Computed values

tetragonal Na3TaSe4(101) surface in P-42_1c
functional: r²SCAN+rVV10
surface energy γ: 0.30 J/m²